Calculated properties

Calculations on TiMoSi4 in No. 123 with SCAN+rVV10 yield a unit cell volume (Z = 1) of 81.77 Å³ and a volume per atom of 13.63 Å³.

With r²SCAN, we obtain for Cu3S4 in Fd-3m a unit cell volume (56 atoms) of 917.8 Å³.

With r²SCAN, we obtain for O'3-sodium nickel oxide a unit cell volume of 78.16 Å³ and a number of atoms in the cell of 8.

With PBE, we obtain for KZnSb in No. 194 a unit cell volume of 194.3 Å³ and a number of formula units Z of 2.

Calculations on mercury sulfide (HgS) in No. 62 with rev-vdW-DF2 yield a unit cell volume (Z = 4) of 198.3 Å³ and a volume per atom of 24.79 Å³.

Calculations on MgCuIn2 in No. 63 with r²SCAN yield a unit cell volume of 321.6 Å³, a number of formula units Z of 4 and a volume per atom of 20.10 Å³.

With HSE06, we obtain for InGeSb in No. 186 a unit cell volume (6 atoms) of 160.7 Å³.

With rev-vdW-DF2, we obtain for WTi2S2Se4 in P3m1 a unit cell volume (Z = 1) of 190.3 Å³ and a volume per atom of 21.15 Å³.

With r²SCAN, we obtain for Nb4NiP in No. 124 a unit cell volume of 187.2 Å³ and a number of formula units Z of 2.

Calculations on LaCdZnAl2 in No. 119 with HSE06 yield a unit cell volume (10 atoms) of 217.9 Å³ and a volume per atom of 21.79 Å³.

With PET-MAD-S 1.6 (machine-learned potential), we obtain for GaAlNP in No. 26 a unit cell volume of 120.5 Å³, a number of atoms in the cell of 8 and a volume per atom of 15.07 Å³.

Calculations on AgAl2 in No. 140 with r²SCAN yield a unit cell volume (12 atoms) of 208.2 Å³.